Within optB86b-vdW, pyrite-type OsSe2 is found to have a conventional cell volume of 215.2 Å³ and a number of formula units Z of 4.